First-principles data

TaNiAs₂ in No. 164; r²SCAN; R(450 nm) 52 %; R(550 nm) 55 %; R(633 nm) 56 %; R(650 nm) 55 %
Th₇Ir₃ in No. 186; r²SCAN; R(450 nm) 55 %; R(550 nm) 68 %; R(633 nm) 70 %; R(650 nm) 71 %
Y₆CTe₃S₂ in No. 12; r²SCAN; R(450 nm) 25 %; R(550 nm) 31 %; R(633 nm) 28 %; R(650 nm) 27 %
KTl in No. 194; r²SCAN; R(450 nm) 43 %; R(550 nm) 66 %; R(633 nm) 65 %; R(650 nm) 64 %
Sc₄PI₅ in No. 12; r²SCAN+rVV10; R(450 nm) 11 %; R(550 nm) 23 %; R(633 nm) 33 %; R(650 nm) 34 %
PrCuAl3 in I4mm; r²SCAN; R(450 nm) 58 %; R(550 nm) 58 %; R(633 nm) 57 %; R(650 nm) 57 %
AcAg₂Ge₂ in No. 139; r²SCAN; R(450 nm) 44 %; R(550 nm) 43 %; R(633 nm) 44 %; R(650 nm) 44 %
TaNbMn₂ in No. 123; r²SCAN; R(450 nm) 62 %; R(550 nm) 63 %; R(633 nm) 60 %; R(650 nm) 60 %